Calculated properties

Task: estimate the r²SCAN+SOC result for Sc4FeBi in C2/c.
Answer: unit cell volume (Z = 4) 548.3 Å³